[mBEEF] rhombohedral ordered BaMg1.5Zn0.5 in R-3m: unit cell volume (hexagonal axes, 18 atoms) = 573.7 Å³, volume per atom = 31.87 Å³
[PBE+D3(BJ)] hexagonal TaSnS4 in P-6m2: unit cell volume = 121.8 Å³, number of atoms in the cell = 6
[r²SCAN] monoclinic ordered Ac2Se0.5S1.5Te in Cm: unit cell volume (20 atoms) = 684.9 Å³
[MACE-MPA-0 (machine-learned potential)] monoclinic ordered Sn1.5Ge0.5SiN4 in Pm: unit cell volume = 193.5 Å³, number of atoms in the cell = 14, volume per atom = 13.82 Å³